Li3FeN2 (lithium iron nitride) [Ibam], at a temperature of 600 K by DFT-r2SCAN => third- to second-order force ratio F3/F2 in percent at classical thermal displacements 26, 100 × τ_4ph⁻¹/τ_total⁻¹ for heat-carrying modes 15, percentage of κ_lat carried by phonon coherences 14